Computed values

[DFT-r2SCAN] pyrochlore Lu2Ru2O7, at 300 K: frequency ω at which the normalized cumulative κ_L reaches 50% = 50 cm⁻¹, frequency ω at which the normalized cumulative κ_L reaches 90% = 206 cm⁻¹
[DFT-r2SCAN] Ba2ZnSc(BO3)3 (P-1), at 600 K: frequency ω at which the normalized cumulative κ_L reaches 50% = 45 cm⁻¹, frequency ω at which the normalized cumulative κ_L reaches 90% = 167 cm⁻¹
[DFT-r2SCAN] Mn2GaCr3S8 (R-3m), at 600 K: frequency ω at which the normalized cumulative κ_L reaches 50% = 53 cm⁻¹, frequency ω at which the normalized cumulative κ_L reaches 90% = 152 cm⁻¹
[DFT-r2SCAN] AgCrZrS4 (Imma), at 600 K: frequency ω at which the normalized cumulative κ_L reaches 50% = 40 cm⁻¹, frequency ω at which the normalized cumulative κ_L reaches 90% = 161 cm⁻¹